Computed values

Within r2SCAN + spin-orbit coupling, p-type conduction in monoclinic BaSe2O5 in P2_1/c, No. 14 (remark: The holes are so heavy that they may hop rather than move in bands, which the calculation assumes) is found to have a 900 K Seebeck coefficient when doped to 1e+18 carriers per cubic centimeter of 822 μV/K, a 900 K Seebeck coefficient when doped to 1e+19 carriers per cubic centimeter of 624 μV/K, a 900 K Seebeck coefficient when doped to 1e+20 carriers per cubic centimeter of 425 μV/K and a 900 K Seebeck coefficient when doped to 1e+21 carriers per cubic centimeter of 227 μV/K.